compound & symmetry & theory & result \\
\hline
Cr$_{2}$Pd$_{9}$Zn & P4/mmm & r²SCAN & cell volume 176.0 Å³; number of atoms in the cell 12 \\
Ca$_{2}$PbWO$_{6}$ & C2/m & r²SCAN & cell volume (Z = 2) 284.9 Å³; volume per atom 14.24 Å³ \\
Ba2ZnSi3 & P6/mmm & r2SCAN+rVV10 & cell volume 306.1 Å³; number of atoms in the cell 12; volume per atom 25.51 Å³ \\
HfTaC$_{2}$ & R$\bar{3}$m & GGA-PBE & cell volume (hexagonal axes, 12 atoms) 141.8 Å³ \\
TlHClF & Ima2 & HSE06+D3 & cell volume (Z = 4) 340.5 Å³ \\
BaSr$_{2}$Ca$_{3}$ & P4/mmm & HSE12s & cell volume (Z = 1) 316.2 Å³ \\
La2NiGe3 & Pmm2 & GGA-PBEsol & cell volume 129.1 Å³; number of atoms in the cell 6; volume per atom 21.52 Å³ \\
Mg$_{4}$Nb$_{2}$O$_{9}$ & P$\bar{3}$c1 & r²SCAN & cell volume 321.4 Å³; number of formula units Z 2 \\
Ca$_{2}$RuZnO$_{6}$ & I4/m & SevenNet-0 (machine-learned potential) & cell volume 236.6 Å³; number of formula units Z 2 \\
hcp Ag & P63/mmc & vdW-DF & cell volume 38.38 Å³; number of atoms in the cell 2; volume per atom 19.19 Å³ \\
LaAuGa$_{2}$ & R$\bar{3}$m & PET-OMAD-S (machine-learned potential) & cell volume (hexagonal axes) 255.3 Å³; number of atoms in the cell 12 \\
Cd$_{2}$ZnTe$_{3}$ & C2 & GGA-PBEsol & cell volume (24 atoms) 766.5 Å³ \\